{"formula": "Ba6SrZr(BO3)6", "sg": "R-3", "xc": "r2SCAN meta-GGA", "S_vib at 50 K [J/(mol K)]": 70, "S_vib at 100 K [J/(mol K)]": 218, "S_vib at 200 K [J/(mol K)]": 483, "S_vib at 298 K [J/(mol K)]": 685, "S_vib at 600 K [J/(mol K)]": 1126, "S_vib at 1000 K [J/(mol K)]": 1498}
{"formula": "ScAg3Zn2", "sg": "P6_3/mmc", "xc": "r2SCAN meta-GGA", "E_hull [meV per atom]": 64, "cohesive energy of the solid [eV/atom]": 2.75, "density of states at the Fermi level [per eV per atom]": 0.47, "bare electronic specific heat coefficient γ [mJ/(mol K²)]": 6.66, "calculated density [g/cm3]": 8.05}
{"formula": "Hg3UF6", "sg": "P-31m", "xc": "r²SCAN+rVV10", "E_hull [meV per atom]": 0.0, "cohesive energy of the solid [eV/atom]": 3.93, "density of states at the Fermi level [per eV per atom]": 0.08, "bare electronic specific heat coefficient γ [mJ/(mol K²)]": 2.0, "calculated density [g/cm3]": 9.33, "ΔH_f (incl. SOC) [eV/atom]": -2.594}
{"formula": "CaY2Pt3", "sg": "P4/mmm", "xc": "r2SCAN meta-GGA", "E_hull [meV per atom]": 39, "cohesive energy of the solid [eV/atom]": 5.75, "density of states at the Fermi level [per eV per atom]": 0.46, "bare electronic specific heat coefficient γ [mJ/(mol K²)]": 6.54, "calculated density [g/cm3]": 10.5, "ΔH_f (incl. SOC) [eV/atom]": -1.143}
{"formula": "NiGaSn", "sg": "F-43m", "xc": "r2SCAN meta-GGA", "lowest zone-center optical phonon frequency (negative if imaginary) [cm-1]": 148.4, "direction-averaged CLTE at 300 K [×10⁻⁶ K⁻¹]": 14.13, "Grüneisen γ(300 K)": 1.948, "constant-pressure heat capacity at 300 K [J/(mol K)]": 73.86, "entropy at 298.15 K [J/(mol K)]": 106.95}
{"formula": "Rh4Ir2Pt3", "sg": "C2/m", "xc": "r2SCAN meta-GGA", "E_hull [meV per atom]": 44, "cohesive energy of the solid [eV/atom]": 5.90, "density of states at the Fermi level [per eV per atom]": 1.32, "bare electronic specific heat coefficient γ [mJ/(mol K²)]": 27.99, "calculated density [g/cm3]": 17.77, "ΔH_f (incl. SOC) [eV/atom]": -0.007}
{"formula": "C7H5N", "sg": "Pc", "xc": "r²SCAN+rVV10", "S_vib at 50 K [J/(mol K)]": 20, "S_vib at 100 K [J/(mol K)]": 49, "S_vib at 200 K [J/(mol K)]": 99, "S_vib at 298 K [J/(mol K)]": 140, "S_vib at 600 K [J/(mol K)]": 254, "S_vib at 1000 K [J/(mol K)]": 370}
{"formula": "Li4CuZnGa2", "sg": "P-4m2", "xc": "r2SCAN meta-GGA", "E_hull [meV per atom]": 1, "cohesive energy of the solid [eV/atom]": 2.46, "density of states at the Fermi level [per eV per atom]": 0.26, "bare electronic specific heat coefficient γ [mJ/(mol K²)]": 4.96, "calculated density [g/cm3]": 4.48}
{"formula": "HgZnS2", "sg": "Pmc21", "xc": "r2SCAN meta-GGA", "isochoric molar heat capacity at 50 K [J/(mol K)]": 34.4, "isochoric molar heat capacity at 100 K [J/(mol K)]": 59.2, "isochoric molar heat capacity at 200 K [J/(mol K)]": 84.4, "isochoric molar heat capacity at 298 K [J/(mol K)]": 92.0, "isochoric molar heat capacity at 600 K [J/(mol K)]": 97.6, "isochoric molar heat capacity at 1000 K [J/(mol K)]": 99.2}
{"formula": "SrCoGa4", "sg": "Pmma", "xc": "r2SCAN meta-GGA", "E_hull [meV per atom]": 59, "cohesive energy of the solid [eV/atom]": 3.33, "density of states at the Fermi level [per eV per atom]": 0.33, "bare electronic specific heat coefficient γ [mJ/(mol K²)]": 4.62, "calculated density [g/cm3]": 6.39}
{"formula": "U2TiSe6", "sg": "C2/m", "xc": "r²SCAN+rVV10", "E_hull [meV per atom]": 94, "cohesive energy of the solid [eV/atom]": 5.04, "density of states at the Fermi level [per eV per atom]": 0.43, "bare electronic specific heat coefficient γ [mJ/(mol K²)]": 9.18, "calculated density [g/cm3]": 6.59, "ΔH_f (incl. SOC) [eV/atom]": -1.367}
{"formula": "TiCu2", "sg": "Cmcm", "xc": "PBEsol+DMFT", "electronic specific heat coefficient [mJ/(mol K²)]": 4.341}
{"formula": "NaAg2TeCl8", "sg": "P2/m", "xc": "r²SCAN+rVV10", "E_hull [meV per atom]": 50, "cohesive energy of the solid [eV/atom]": 2.61, "density of states at the Fermi level [per eV per atom]": 0.22, "bare electronic specific heat coefficient γ [mJ/(mol K²)]": 6.1, "calculated density [g/cm3]": 3.57, "ΔH_f (incl. SOC) [eV/atom]": -0.904}
{"formula": "ZrFe4As2", "sg": "Pnnm", "xc": "PBEsol+DMFT at 600 K with a fixed double counting", "share of the density of states projected onto magnetic ions at the poorer gap edge in dynamical mean-field theory (0 if there is no gap or a wide band sets it) [%]": 0.00, "electronic heat capacity coefficient by DMFT [mJ/(mol K²)]": 165.9}
{"formula": "Sc3IrAg", "sg": "Cmcm", "xc": "r2SCAN meta-GGA", "E_hull [meV per atom]": 84, "cohesive energy of the solid [eV/atom]": 4.96, "density of states at the Fermi level [per eV per atom]": 0.58, "bare electronic specific heat coefficient γ [mJ/(mol K²)]": 6.80, "calculated density [g/cm3]": 7.49, "ΔH_f (incl. SOC) [eV/atom]": -0.545}
{"formula": "La2AgAuGe2", "sg": "P3m1", "xc": "r2SCAN meta-GGA", "E_hull [meV per atom]": 2, "cohesive energy of the solid [eV/atom]": 4.50, "density of states at the Fermi level [per eV per atom]": 0.12, "bare electronic specific heat coefficient γ [mJ/(mol K²)]": 1.62, "calculated density [g/cm3]": 8.40, "ΔH_f (incl. SOC) [eV/atom]": -0.856}
{"formula": "ScZnGa6", "sg": "Cmmm", "xc": "r2SCAN meta-GGA", "E_hull [meV per atom]": 121, "cohesive energy of the solid [eV/atom]": 2.96, "density of states at the Fermi level [per eV per atom]": 0.33, "bare electronic specific heat coefficient γ [mJ/(mol K²)]": 6.24, "calculated density [g/cm3]": 6.28}
{"formula": "ZnBeTe2", "sg": "Pmn2_1", "xc": "r²SCAN+rVV10", "S_vib at 50 K [J/(mol K)]": 19.2, "S_vib at 100 K [J/(mol K)]": 50.8, "S_vib at 200 K [J/(mol K)]": 100.0, "S_vib at 298 K [J/(mol K)]": 134.4, "S_vib at 600 K [J/(mol K)]": 200.0, "S_vib at 1000 K [J/(mol K)]": 250.0}
{"formula": "VS", "sg": "P-6m2", "case": "constrained to the TiS lattice", "xc": "PBEsol+DMFT", "electronic specific heat coefficient [mJ/(mol K²)]": 8.414}
{"formula": "MoMnNi2P4", "sg": "Pmm2", "xc": "r2SCAN meta-GGA", "E_hull [meV per atom]": 54, "cohesive energy of the solid [eV/atom]": 4.49, "density of states at the Fermi level [per eV per atom]": 0.28, "bare electronic specific heat coefficient γ [mJ/(mol K²)]": 5.36, "calculated density [g/cm3]": 6.27}
{"formula": "non-crystalline Ge0.13Sb0.07Se0.8", "xc": "r²SCAN+rVV10", "remark": "a learned potential made the glass", "vibrational entropy at 300 K [k_B per atom]": 5.16, "ZPVE [meV per atom]": 25.6}
{"formula": "MgB12C2", "sg": "Imma", "xc": "r2SCAN meta-GGA", "isochoric molar heat capacity at 50 K [J/(mol K)]": 3, "isochoric molar heat capacity at 100 K [J/(mol K)]": 21, "isochoric molar heat capacity at 200 K [J/(mol K)]": 86, "isochoric molar heat capacity at 298 K [J/(mol K)]": 160, "isochoric molar heat capacity at 600 K [J/(mol K)]": 290, "isochoric molar heat capacity at 1000 K [J/(mol K)]": 340}
{"formula": "Mg2SnGeAs4", "sg": "I-4", "xc": "DFT (PBEsol)", "direction-averaged CLTE at 300 K [×10⁻⁶ K⁻¹]": 3.656, "Grüneisen γ(300 K)": 0.401, "constant-pressure heat capacity at 300 K [J/(mol K)]": 185.92, "entropy at 298.15 K [J/(mol K)]": 276.72}
{"formula": "Ba2Pd6AgSi", "sg": "C2/m", "xc": "r2SCAN meta-GGA", "E_hull [meV per atom]": 53, "cohesive energy of the solid [eV/atom]": 4.17, "density of states at the Fermi level [per eV per atom]": 0.34, "bare electronic specific heat coefficient γ [mJ/(mol K²)]": 8.1, "calculated density [g/cm3]": 7.97}
{"formula": "Co2Au3In2Bi", "sg": "Pmm2", "case": "at 4 GPa", "xc": "PBEsol+DMFT", "electronic specific heat coefficient [mJ/(mol K²)]": 54.024}
{"formula": "KLiSe", "sg": "P4/nmm", "xc": "r2SCAN meta-GGA", "isochoric molar heat capacity at 50 K [J/(mol K)]": 24.3, "isochoric molar heat capacity at 100 K [J/(mol K)]": 46.5, "isochoric molar heat capacity at 200 K [J/(mol K)]": 63.9, "isochoric molar heat capacity at 298 K [J/(mol K)]": 69.3, "isochoric molar heat capacity at 600 K [J/(mol K)]": 73.5, "isochoric molar heat capacity at 1000 K [J/(mol K)]": 74.4}
{"formula": "RbSeF5", "sg": "Pnma", "xc": "r2SCAN meta-GGA", "S_vib at 50 K [J/(mol K)]": 37.8, "S_vib at 100 K [J/(mol K)]": 86.1, "S_vib at 200 K [J/(mol K)]": 161.7, "S_vib at 298 K [J/(mol K)]": 217.7, "S_vib at 600 K [J/(mol K)]": 329.0, "S_vib at 1000 K [J/(mol K)]": 415.8}
{"formula": "Sc2V4Zn3N3", "sg": "C2/c", "xc": "r2SCAN meta-GGA", "E_hull [meV per atom]": 66, "cohesive energy of the solid [eV/atom]": 4.79, "density of states at the Fermi level [per eV per atom]": 0.52, "bare electronic specific heat coefficient γ [mJ/(mol K²)]": 14.6, "calculated density [g/cm3]": 5.90}
{"formula": "NaCd2InTe4", "sg": "I-42m", "xc": "r²SCAN+rVV10, harmonic, at constant volume", "C_V(298 K) from r2SCAN harmonic phonons [J/(mol K)]": 193.6}
{"formula": "Tl7Th6F31", "sg": "R3", "case": "element: F", "xc": "PET-MAD, harmonic, on a structure that the potential relaxed and DFT didn't", "MLIP ratio of the top to the bottom of the first phonon gap (1 if gapless)": 1.06, "E_ZP (ML potential) [meV per atom]": 35.5, "S_vib (298 K, MLIP) [J/(mol K)]": 1518, "MLIP-predicted mean fluorine phonon frequency [cm-1]": 236, "mean force constant of F from a machine-learned potential [N/m]": 76}
{"formula": "Th2Ru6C5", "sg": "P4/mbm", "xc": "r2SCAN meta-GGA", "E_hull [meV per atom]": 0.0, "cohesive energy of the solid [eV/atom]": 7.01, "density of states at the Fermi level [per eV per atom]": 0.51, "bare electronic specific heat coefficient γ [mJ/(mol K²)]": 15.6, "calculated density [g/cm3]": 10.84, "ΔH_f (incl. SOC) [eV/atom]": -0.259}
{"formula": "Ni4RhCu4", "sg": "I4/mmm", "xc": "r2SCAN meta-GGA", "E_hull [meV per atom]": 73, "cohesive energy of the solid [eV/atom]": 4.33, "density of states at the Fermi level [per eV per atom]": 0.99, "bare electronic specific heat coefficient γ [mJ/(mol K²)]": 21.06, "calculated density [g/cm3]": 9.63}